Simulation summary

Formula  Space group  Method  Magnon bandwidth [meV]
NiTeSe4  C2/m  r2SCAN  169
Zr5Ga2Si  I4/mcm  r2SCAN  616